Calculated properties

Compound; Symmetry; Functional; Result
ScSrF5; C2/c; r2SCAN; "volume of the conventional unit cell 343.0 Å³; number of formula units Z 4"
Cd2ZnRu6La6; Immm; PET-OMat-S (machine-learned potential); unit cell volume (Z = 2) 692.0 Å³
RuTa2Si2; C2/m; SevenNet-l3i5 (machine-learned potential); unit cell volume (20 atoms) 306.7 Å³
Rh5Y; P6/mmm; r2SCAN; "unit cell volume 99.78 Å³; number of atoms in the cell 6"